r²SCAN predicts that the Ni-Ru-Rh compound NiRuRh2 (space group I4/mmm) has a ΔE_f of 0.06 eV per atom.